Simulation summary

When LiMgTlO3 (Imm2) is calculated with PET-OMat-S (machine-learned potential), the lowest optical phonon at the zone centre (negative if imaginary) is 100.8 cm⁻¹, the mean lattice thermal conductivity at 300 K is 4.749 W/(m K) and the mean lattice thermal conductivity at 300 K with a single isotope of each element is 4.760 W/(m K).
When Mn$_3$Si (Pm$\bar{3}$m) (on the lattice of Mn3Ge) is calculated with DFT (PBEsol), the lowest optical phonon at the zone centre (negative if imaginary) is 217.5 cm⁻¹.
We ran DFT (r2SCAN) on Sc$_2$Se (P4/nmm) and found that its lowest optical phonon at the zone centre (negative if imaginary) is 94.43 cm⁻¹.
When BrGaS (Pmn2$_1$) is calculated with optB88-vdW, the lowest optical phonon at the zone centre (negative if imaginary) is 43.88 cm⁻¹.
We ran hybrid DFT (HSE06) on NbS (P-6m2) (+1% biaxial strain in the (10-10) plane) and found that its lowest optical phonon at the zone centre (negative if imaginary) is 363.7 cm⁻¹.
We ran DFT (PBEsol) on Ag$_4$Al$_3$ (Immm) (+2% biaxial strain in the (001) plane) and found that its lowest optical phonon at the zone centre (negative if imaginary) is 49.94 cm⁻¹.
When C$_6$NbTa$_2$V$_3$ (P$\bar{3}$m1) is calculated with DFT (PBEsol), the lowest optical phonon at the zone centre (negative if imaginary) is 85.60 cm⁻¹, the resistivity from phonons at 300 K (in the basal plane) is 32.27 μΩ cm, the resistivity from phonons at 300 K (along c) is 38.36 μΩ cm, the electron-phonon coupling constant λ is 0.771 and the electrons' mean free path at 300 K is 3.422 nm.
We ran HISS on AgMn2GaTe4 (I-42m) and found that its lowest optical phonon at the zone centre (negative if imaginary) is 41.07 cm⁻¹.
We ran PET-OMAD-S (machine-learned potential) on AgGaIn (Ima2) and found that its lowest optical phonon at the zone centre (negative if imaginary) is 34.63 cm⁻¹.
When HgSe$_4$Zn$_3$ (I$\bar{4}$2m) is calculated with DFT (r2SCAN), the lowest optical phonon at the zone centre (negative if imaginary) is 44.84 cm⁻¹.
When AlAsGaN (P3m1) is calculated with SevenNet-l3i5 (machine-learned potential), the lowest optical phonon at the zone centre (negative if imaginary) is 38.70 cm⁻¹.
We ran PET-OMat-S (machine-learned potential) on CoIrNbSi$_2$ (I$\bar{4}$m2) and found that its lowest optical phonon at the zone centre (negative if imaginary) is 86.71 cm⁻¹.
When I$_5$InNa$_4$ (Immm) is calculated with DFT (r2SCAN), the lowest optical phonon at the zone centre (negative if imaginary) is 27.04 cm⁻¹.
We ran DFT-LDA on AlGa$_3$P$_4$ (P3m1) and found that its lowest optical phonon at the zone centre (negative if imaginary) is 62.85 cm⁻¹.
We ran DFT (r2SCAN) on NaPtO6I (P312) and found that its lowest optical phonon at the zone centre (negative if imaginary) is 167.1 cm⁻¹, its mean electronic relative permittivity is 4.221, its long-wavelength refractive index (mean over directions) is 2.054 and its birefringence (extraordinary less ordinary index) is -0.608.
When Ti3S4Se2 (P3m1) (on the lattice of Hf3S4Se2) is calculated with rVV10, the lowest optical phonon at the zone centre (negative if imaginary) is -93.78 cm⁻¹.
We ran HSE12s on GaNiPt$_2$ (P4/mmm) (remark: doubtful: the run may have ended in a false, metastable or unconverged electronic or spin state) and found that its lowest optical phonon at the zone centre (negative if imaginary) is 82.33 cm⁻¹.
When Zr2CSi (P63/mmc) is calculated with PET-OMAD-S (machine-learned potential), the lowest optical phonon at the zone centre (negative if imaginary) is 84.01 cm⁻¹.
We ran PET-OMat-S (machine-learned potential) on SrCuP (P-6m2) and found that its lowest optical phonon at the zone centre (negative if imaginary) is 129.3 cm⁻¹.
We ran MACE-MPA-0 (machine-learned potential) on MoP$_2$V (P$\bar{3}$m1) and found that its lowest optical phonon at the zone centre (negative if imaginary) is 185.7 cm⁻¹.
We ran hybrid DFT (HSE06) on Cd$_3$GeN (Pm$\bar{3}$m) and found that its lowest optical phonon at the zone centre (negative if imaginary) is -27.62 cm⁻¹.
We ran HSE06+D3 on HfZrS4 (P2/m) (-3% uniaxial strain along [010], other dimensions held) and found that its lowest optical phonon at the zone centre (negative if imaginary) is 16.09 cm⁻¹.
When Fe$_2$Si$_2$U (I4/mmm) (+0.75% biaxial strain in the (001) plane) is calculated with SevenNet-l3i5 (machine-learned potential), the lowest optical phonon at the zone centre (negative if imaginary) is 91.39 cm⁻¹.
When Mo$_2$PtTi$_3$ (P4/mmm) (at 2 GPa) is calculated with DFT (PBEsol), the lowest optical phonon at the zone centre (negative if imaginary) is 70.22 cm⁻¹.